Calculated properties

Ti5Mn2Ga [I4/mmm] by r2SCAN -> volume of the unit cell (Z = 2) 239.5 Å³, volume per atom 14.97 Å³
CdBe3SeTe3 [Amm2] by PBEsol -> unit-cell volume 377.0 Å³, number of atoms in the cell 16
MnFePtNi9 [Amm2] by SevenNet-l3i5 (machine-learned potential) -> cell volume 272.4 Å³, number of formula units Z 2
Ba2In2O5 [Ima2] by PBE -> volume of the conventional unit cell (Z = 4) 643.1 Å³, volume per atom 17.86 Å³
Au5PbGe [P4/mmm] by HSEsol -> cell volume V (7 atoms) 134.3 Å³
MgGaAlS3Se [Cm] by MACE-MPA-0 (machine-learned potential) -> cell volume V (28 atoms) 660.0 Å³, volume per atom 23.57 Å³
In3AuSn [Cm] by PET-MAD-S 1.6 (machine-learned potential) -> volume of the conventional unit cell (10 atoms) 245.8 Å³
Ca2ICl3 [Cm] by r2SCAN+rVV10 -> cell volume 756.8 Å³, number of formula units Z 4